[r2SCAN] Cu3Au-type Mn₃Ge: phonon cutoff frequency = 283 cm⁻¹, average phonon frequency = 184 cm⁻¹, Debye characteristic temperature from the first moment of the phonon spectrum = 353 K, maximum phonon gap = 0 cm⁻¹, zero-point energy (ZPE) = 34.2 meV/atom